Calculated properties

According to r²SCAN+rVV10 with HSE06 band edges, a Mg self-interstitial (Mg_i) in orthorhombic MgZnSe2 (magnesium zinc selenide) [Pmc21, No. 26] (growth conditions most conducive to defect formation) (remark: further charges may be stable) has a defect formation energy at the valence band maximum (q = +2) of -1.66 eV.
At the r²SCAN with HSE06 band edges level, a N atom occupying a S lattice site (N_S) in trigonal Li4P2S6 (lithium hexathiohypodiphosphate) [P-3m1, No. 164] (6i site, fractional coordinates 0.44, 0.56, 0.75, growth regime where this defect forms most readily) shows a defect formation energy at the valence band maximum (q = +2) of 2.49 eV, a defect formation energy at the valence band maximum (q = +1) of 2.53 eV, a defect formation energy at the valence band maximum (q = 0) of 2.59 eV and a defect formation energy at the valence band maximum (q = -1) of 3.34 eV.
At the r²SCAN with HSE06 band edges level, a Mg atom occupying a Sc lattice site (Mg_Sc) in monoclinic Sr6Sc2Al4O15 (strontium scandium aluminum oxide) [C2, No. 5] (growth conditions most conducive to defect formation) shows a defect formation energy at the valence band maximum (q = +1) of 0.65 eV, a defect formation energy at the valence band maximum (q = 0) of 0.98 eV and a defect formation energy at the valence band maximum (q = -1) of 2.29 eV.
According to r²SCAN with HSE06 band edges, a vacant Ge site (Va_Ge) in monoclinic Cu2CdGeSeS3 [Cm, No. 8] (growth conditions most conducive to defect formation) has a defect formation energy at the valence band maximum (q = +2) of 2.69 eV, a defect formation energy at the valence band maximum (q = +1) of 3.15 eV and a defect formation energy at the valence band maximum (q = -2) of 5.72 eV.
At the r²SCAN with HSE06 band edges level, a Ta self-interstitial (Ta_i) in sulvanite-type copper tantalum sulfide (growth conditions most conducive to defect formation) shows a defect formation energy at the valence band maximum (q = +3) of 2.63 eV.
At the r²SCAN with HSE06 band edges level, Eu on Y's site in YAlO3 [Pnma] (in the growth that favours it most) shows a defect formation energy at the valence band maximum (q = +1) of -0.74 eV and a defect formation energy at the valence band maximum (q = -1) of 4.09 eV.
According to r²SCAN with HSE06 band edges, a Ti atom occupying a Ta lattice site (Ti_Ta) in rhombohedral Li7TaO6 (lithium tantalum oxide) [R3, No. 146] (growth conditions most conducive to defect formation) has a defect formation energy at the valence band maximum (q = 0) of 0.95 eV, a defect formation energy at the valence band maximum (q = -1) of 2.77 eV and a defect formation energy at the valence band maximum (q = -2) of 8.64 eV.
At the r²SCAN+rVV10 with HSE06 band edges level, a La atom occupying a Pb lattice site (La_Pb) in rock-salt lead monoselenide (growth conditions most conducive to defect formation) (remark: further charges may be stable) shows a defect formation energy at the valence band maximum (q = +1) of -0.50 eV and a defect formation energy at the valence band maximum (q = 0) of 0.22 eV.
According to r²SCAN with HSE06 band edges, a Ca antisite on the Mg site (Ca_Mg) in monoclinic Ca2MgWO6 (calcium magnesium tungstate) [P21/c, No. 14] (growth conditions most conducive to defect formation) (remark: further charges may be stable) has a defect formation energy at the valence band maximum (q = +2) of -0.31 eV, a defect formation energy at the valence band maximum (q = +1) of -0.24 eV and a defect formation energy at the valence band maximum (q = 0) of 0.85 eV.
According to r²SCAN+rVV10 with HSE06 band edges, an In atom occupying a Cd lattice site (In_Cd) in tetragonal BeCdSn2As4 (beryllium cadmium tin arsenide) [I-4, No. 82] (growth conditions most conducive to defect formation) (remark: further charges may be stable) has a defect formation energy at the valence band maximum (q = +1) of -0.42 eV and a defect formation energy at the valence band maximum (q = 0) of 0.41 eV.
According to r²SCAN with HSE06 band edges, an O self-interstitial (O_i) in rhombohedral In6TeO12 [R-3, No. 148] (growth conditions most conducive to defect formation) has a defect formation energy at the valence band maximum (q = +1) of 1.94 eV, a defect formation energy at the valence band maximum (q = 0) of 3.16 eV, a defect formation energy at the valence band maximum (q = -1) of 6.06 eV and a defect formation energy at the valence band maximum (q = -2) of 8.47 eV.
According to r²SCAN with HSE06 band edges, O vacancy in Ca2B6O11 [P21/c] (site 4e at 0.07 0.2 0.15, in the growth that favours it most) (remark: further charges may be stable) has a defect formation energy at the valence band maximum (q = +2) of -5.40 eV, a defect formation energy at the valence band maximum (q = +1) of -1.39 eV and a defect formation energy at the valence band maximum (q = 0) of 2.10 eV.
According to r²SCAN+rVV10 with HSE06 band edges, Nd on Cu's site in CuGa2AsTe2 [I-4m2] (in the growth that favours it most) (remark: further charges may be stable) has a defect formation energy at the valence band maximum (q = +2) of 2.07 eV, a defect formation energy at the valence band maximum (q = +1) of 2.67 eV and a defect formation energy at the valence band maximum (q = 0) of 3.33 eV.
According to r²SCAN with HSE06 band edges, Sb on Ni's site in AgNiSbS3 [P212121] (in the growth that favours it most) (remark: further charges may be stable) has a defect formation energy at the valence band maximum (q = +1) of -0.32 eV.
At the r²SCAN with HSE06 band edges level, a vacant Ti site (Va_Ti) in cubic Sr6TiO8 (strontium titanium oxide) [Fm-3m, No. 225] (growth conditions most conducive to defect formation) shows a defect formation energy at the valence band maximum (q = +1) of 4.02 eV, a defect formation energy at the valence band maximum (q = -1) of 6.36 eV, a defect formation energy at the valence band maximum (q = -3) of 8.95 eV and a defect formation energy at the valence band maximum (q = -4) of 11.13 eV.
According to r²SCAN with HSE06 band edges, Si on Al's site in Cu2GaAlSe4 [I-42m] (in the growth that favours it most) has a defect formation energy at the valence band maximum (q = +1) of -0.05 eV, a defect formation energy at the valence band maximum (q = 0) of 1.29 eV and a defect formation energy at the valence band maximum (q = -1) of 2.97 eV.